Computed values

CsNaO$_3$Ti [Cmcm, orthorhombic]; DFT-r2SCAN; B/G ratio: 2.20; v$_l$: 4.73 km s⁻¹; shear sound velocity: 2.51 km s⁻¹; average elastic wave velocity v$_m$: 2.81 km s⁻¹; Θ$_D$: 333 K; minimum lattice thermal conductivity: 0.86 W/m-K
Bi$_2$Mg$_6$Ni [P-62m, hexagonal]; DFT-r2SCAN (remark: metallic, and in good metals electrons carry most of the heat); B/G ratio: 1.98; v$_l$: 3.90 km s⁻¹; shear sound velocity: 2.14 km s⁻¹; average elastic wave velocity v$_m$: 2.38 km s⁻¹; Θ$_D$: 252 K; minimum lattice thermal conductivity: 0.57 W/m-K
As$_6$Ru$_7$Sc$_4$ [Im-3m, cubic]; DFT-r2SCAN (remark: metallic, and in good metals electrons carry most of the heat); B/G ratio: 1.77; v$_l$: 6.21 km s⁻¹; shear sound velocity: 3.52 km s⁻¹; average elastic wave velocity v$_m$: 3.92 km s⁻¹; Θ$_D$: 466 K; minimum lattice thermal conductivity: 1.2 W/m-K
Br$_2$PtTe [P-1, triclinic]; r2SCAN+rVV10; B/G ratio: 1.84; v$_l$: 2.45 km s⁻¹; shear sound velocity: 1.37 km s⁻¹; average elastic wave velocity v$_m$: 1.53 km s⁻¹; Θ$_D$: 152 K; minimum lattice thermal conductivity: 0.32 W/m-K